Ag<sub>4</sub>RhF<sub>7</sub> [C2/m, #12] was studied in DFT (r2SCAN), where its average QTAIM charge of Ag equals 0.77 e, its average QTAIM charge of Rh equals 1.67 e and its average QTAIM charge of F equals -0.68 e. Within DFT (r2SCAN), Y2Ni3Al5 [Cmc21] is found to have an average QTAIM charge of Y of 1.55 e, an average QTAIM charge of Ni of -2.63 e and an average QTAIM charge of Al of 0.96 e. La2Bi2Ti3O12 [Fmm2] was studied in DFT (r2SCAN), where its average QTAIM charge of La equals 2.17 e, its average QTAIM charge of Bi equals 1.98 e, its average QTAIM charge of Ti equals 2.32 e and its average QTAIM charge of O equals -1.27 e. TlCaGaO<sub>4</sub> [Cmcm, #63] was studied in DFT (r2SCAN), where its average QTAIM charge of Tl equals 1.49 e, its average QTAIM charge of Ca equals 1.61 e, its average QTAIM charge of Ga equals 1.89 e and its average QTAIM charge of O equals -1.25 e. Li<sub>2</sub>CeMoF<sub>8</sub> [P-1, #2] was studied in r2SCAN+U, where its average QTAIM charge of Li equals 0.92 e, its average QTAIM charge of Ce equals 2.37 e, its average QTAIM charge of Mo equals 2.18 e and its average QTAIM charge of F equals -0.80 e. Within DFT (r2SCAN), La<sub>3</sub>Pd<sub>2</sub>AgIn<sub>3</sub> [P-62m, #189] is found to have an average QTAIM charge of La of 1.44 e, an average QTAIM charge of Pd of -1.29 e, an average QTAIM charge of Ag of -0.80 e and an average QTAIM charge of In of -0.31 e. YRhAl [Pnma, #62] was studied in DFT (r2SCAN), where its average QTAIM charge of Y equals 1.63 e, its average QTAIM charge of Rh equals -2.78 e and its average QTAIM charge of Al equals 1.15 e. C<sub>12</sub>H<sub>14</sub>N<sub>2</sub>O<sub>5</sub> [P-1, #2] was studied in r2SCAN+rVV10, where its average QTAIM charge of C equals 0.31 e, its average QTAIM charge of H equals 0.14 e, its average QTAIM charge of O equals -0.95 e and its average QTAIM charge of N equals -0.48 e. Within DFT (r2SCAN), MoRh<sub>2</sub>Zn<sub>2</sub> [Cmmm, #65] is found to have an average QTAIM charge of Mo of 0.78 e, an average QTAIM charge of Rh of -0.61 e and an average QTAIM charge of Zn of 0.22 e. Y<sub>2</sub>MgSe<sub>4</sub> spinel was studied in r2SCAN+rVV10, where its average QTAIM charge of Y equals 1.98 e, its average QTAIM charge of Mg equals 1.66 e and its average QTAIM charge of Se equals -1.41 e. VNi<sub>6</sub>Ge [P4/mmm, #123] was studied in DFT (r2SCAN), where its average QTAIM charge of V equals 1.17 e, its average QTAIM charge of Ni equals -0.22 e and its average QTAIM charge of Ge equals 0.14 e. Within DFT (r2SCAN), Ba<sub>3</sub>MgIr<sub>2</sub>O<sub>9</sub> [P-3m1, #164] is found to have an average QTAIM charge of Ba of 1.59 e, an average QTAIM charge of Mg of 1.78 e, an average QTAIM charge of Ir of 2.00 e and an average QTAIM charge of O of -1.17 e. Within r2SCAN+rVV10, CdCl2 [R-3m] is found to have an average QTAIM charge of Cd of 1.21 e and an average QTAIM charge of Cl of -0.61 e. Within DFT (r2SCAN), SrNbO<sub>3</sub> [Imma, #74] is found to have an average QTAIM charge of Sr of 1.63 e, an average QTAIM charge of Nb of 2.48 e and an average QTAIM charge of O of -1.37 e. HoMgSn [I4/mmm, #139] was studied in DFT (r2SCAN), where its average QTAIM charge of Ho equals 1.42 e, its average QTAIM charge of Mg equals 1.17 e and its average QTAIM charge of Sn equals -2.55 e. Ni<sub>3</sub>IrGe<sub>4</sub> [Pm, #6] was studied in DFT (r2SCAN), where its average QTAIM charge of Ni equals -0.11 e, its average QTAIM charge of Ir equals -0.78 e and its average QTAIM charge of Ge equals 0.28 e. Within DFT (r2SCAN), intermetallic Pd6AlBi [P4/mmm] is found to have an average QTAIM charge of Pd of -0.40 e, an average QTAIM charge of Al of 1.71 e and an average QTAIM charge of Bi of 0.71 e. Within DFT (r2SCAN), Sr2AuIn7 [P4mm] is found to have an average QTAIM charge of Sr of 1.42 e, an average QTAIM charge of Au of -1.23 e and an average QTAIM charge of In of -0.23 e. Within DFT (r2SCAN), LaEuPd<sub>4</sub>P<sub>4</sub> [P4/mmm, #123] is found to have an average QTAIM charge of La of 1.61 e, an average QTAIM charge of Eu of 1.43 e, an average QTAIM charge of Pd of -0.24 e and an average QTAIM charge of P of -0.52 e. Ta<sub>3</sub>CoB<sub>7</sub> [Cmcm, #63] was studied in DFT (r2SCAN), where its average QTAIM charge of Ta equals 1.57 e, its average QTAIM charge of Co equals 0.20 e and its average QTAIM charge of B equals -0.70 e. Sr<sub>16</sub>Cu<sub>8</sub>O<sub>16</sub>(BO<sub>3</sub>)(CO<sub>3</sub>)<sub>7</sub> [P1, #1] was studied in DFT (r2SCAN), where its average QTAIM charge of Sr equals 1.63 e, its average QTAIM charge of Cu equals 1.10 e, its average QTAIM charge of B equals 2.40 e, its average QTAIM charge of C equals 2.36 e and its average QTAIM charge of O equals -1.35 e. Sc<sub>6</sub>C<sub>2</sub>NS<sub>3</sub> [C2/m, #12] was studied in DFT (r2SCAN), where its average QTAIM charge of Sc equals 1.76 e, its average QTAIM charge of C equals -2.19 e, its average QTAIM charge of N equals -1.94 e and its average QTAIM charge of S equals -1.42 e. Within DFT (r2SCAN), Ba2SrGa [P4/mmm] is found to have an average QTAIM charge of Ba of 0.90 e, an average QTAIM charge of Sr of -0.17 e and an average QTAIM charge of Ga of -1.63 e. C<sub>10</sub>H<sub>14</sub>S<sub>2</sub> [C2/c, #15] was studied in r2SCAN+rVV10, where its average QTAIM charge of C equals -0.07 e, its average QTAIM charge of H equals 0.06 e and its average QTAIM charge of S equals -0.04 e.